Simulation summary

FeRhGe in P4/nmm was studied in DFT (r2SCAN), where its slope of ln(magnetic moment) vs. ln(volume) equals 0.53 and its bulk modulus (K) equals 187 GPa. Within r2SCAN+rVV10, La6RuTe5 in C2/m is found to have a slope of ln(magnetic moment) vs. ln(volume) of 2.29 and a bulk modulus (K) of 50.1 GPa.